Bi$_{2}$GaIn (1 1 0) surface (I$\bar{4}$2d), outermost layer Bi, subsurface InGa by r2SCAN+rVV10 => outer atoms move out from slab middle (Bi) 0.33 Å
C15 Au$_{2}$Na (1 0 0) surface, outermost layer half a plane of Na, subsurface 2 Au by r²SCAN => outer atoms move out from slab middle (Na) -0.11 Å
leiteite (zinc metaarsenite), (0 0 1)-oriented surface, outermost layer O, subsurface As$_{2}$O by r2SCAN+rVV10 => outer atoms move out from slab middle (O) -0.03 Å
Co$_{3}$W (0 1 0) surface (Pmmn), outermost layer half a plane of Co, subsurface WCo by r²SCAN => outer atoms move out from slab middle (Co) -0.06 Å
CaMgPSbSr (0 1 0) surface (Cmc2$_{1}$), outermost layer Sr, subsurface P by r2SCAN+rVV10 => outer atoms move out from slab middle (Sr) -0.34 Å
CSTi$_{2}$ MAX phase (0001) surface, outermost layer half a plane of S, subsurface Ti by r²SCAN => outer atoms move out from slab middle (S) -0.05 Å
strontium trisulfide (SrS$_{3}$) (Aea2), (0 1 0)-oriented surface, outermost layer S, subsurface SrS by r2SCAN+rVV10 => outer atoms move out from slab middle (S) 0.06 Å